Compound & Symmetry & System & Theory & Remark & Highest optical phonon frequency at Γ [cm^-1] \\
\hline
Bi2CoO6 & P321 & - & r2SCAN+U & has imaginary modes; without LO-TO splitting & 631 \\
Ni$_6$SnSb & P$\bar{6}$m2 & - & vdW-DF2 & without LO-TO splitting & 213 \\
CuAl$_2$AsSe$_2$ & I$\bar{4}$m2 & - & PET-OMat-S (machine-learned potential) & without LO-TO splitting & 382 \\
Ga$_4$C$_3$ & R$\bar{3}$m & -0.8% biaxial strain in the (0001) plane & DFT (r2SCAN) & without LO-TO splitting & 682 \\